We ran PBEsol on Hg4Ag5 [I4/mmm] and found that its conventional cell volume (18 atoms) is 336.0 Å³.
When C₃N [Cmmm, #65] is calculated with r2SCAN+rVV10, the conventional cell volume (16 atoms) is 198.2 Å³.
We ran r²SCAN on ordered In₀.₆Al₀.₄As₀.₆Sb₀.₄ [Imm2, #44] and found that its conventional cell volume is 573.2 Å³ and its number of atoms in the cell is 20.
When Y2Co17C [C2/m] is calculated with r²SCAN, the conventional cell volume (40 atoms) is 489.2 Å³.
When ScCuSnS₃ [Cmc2₁, #36] is calculated with SevenNet-0+D3(BJ) (machine-learned potential), the conventional cell volume is 458.0 Å³ and the number of atoms in the cell is 24.
When Mn₅NbO₁₂ [C2/m, #12] is calculated with r²SCAN, the conventional cell volume is 351.0 Å³, the number of formula units Z is 2 and the volume per atom is 9.750 Å³.
When rock-salt LuBi [Fm-3m] is calculated with vdW-DF-cx, the conventional cell volume is 233.1 Å³ and the number of atoms in the cell is 8.
We ran BLYP on cubic BaTiO3 [Pm-3m] and found that its conventional cell volume (5 atoms) is 67.62 Å³.
We ran PET-OMAD-S (machine-learned potential) on chalcopyrite copper indium diselenide and found that its conventional cell volume (Z = 4) is 385.4 Å³.
When Hf₃Cr₃CN₅ [P3m1, #156] is calculated with PET-OMat-S (machine-learned potential), the conventional cell volume is 124.7 Å³ and the number of atoms in the cell is 12.
We ran r2SCAN+rVV10 on La3AsP2 [P-3m1] and found that its conventional cell volume is 169.6 Å³ and its number of formula units Z is 1.
When Zr₃SnO₈ [R3̄, #148] is calculated with PBEsol, the conventional cell volume (hexagonal axes, 36 atoms) is 413.6 Å³ and the volume per atom is 11.49 Å³.
We ran PET-OMat-S+D3(BJ) (machine-learned potential) on 1T-hafnium diselenide and found that its conventional cell volume is 72.81 Å³ and its number of formula units Z is 1.
When In3BN3P [P3m1] is calculated with PET-OMat-S (machine-learned potential), the conventional cell volume (Z = 1) is 121.6 Å³ and the volume per atom is 15.20 Å³.
When TaIrGe [F-43m] is calculated with PBE, the conventional cell volume (Z = 4) is 218.4 Å³.
When Sn₃S₄ [P2₁/c, #14] is calculated with r2SCAN+rVV10, the conventional cell volume (14 atoms) is 338.7 Å³ and the volume per atom is 24.19 Å³.
When LiBeP [P4/nmm, #129] is calculated with PBE, the conventional cell volume (Z = 2) is 77.90 Å³.
We ran PET-OMat-S (machine-learned potential) on Pt₂NiCd [C2/m, #12] and found that its conventional cell volume (8 atoms) is 123.2 Å³ and its volume per atom is 15.40 Å³.
We ran r2SCAN+U on Rb₃Li₂UBr₉ [P3̄m1, #164] and found that its conventional cell volume is 507.2 Å³, its number of atoms in the cell is 15 and its volume per atom is 33.81 Å³.
When MgZr3C [Pm-3m] is calculated with MACE-MPA-0 (machine-learned potential), the conventional cell volume (5 atoms) is 96.79 Å³.
We ran PET-MAD-S 1.6 (machine-learned potential) on Li₂TaNbS₆ [R3, #146] and found that its conventional cell volume (hexagonal axes) is 574.4 Å³ and its number of formula units Z is 3.
We ran PBE0-1/3+SOC on Pb3Sn2SeTe4 [I4mm] and found that its conventional cell volume is 658.4 Å³ and its number of formula units Z is 2.
We ran r²SCAN on In2GeO [R-3m] and found that its conventional cell volume (hexagonal axes, Z = 6) is 471.8 Å³.
We ran HSE06 on copper antimony ditelluride [P3m1, #156] and found that its conventional cell volume (Z = 1) is 113.8 Å³.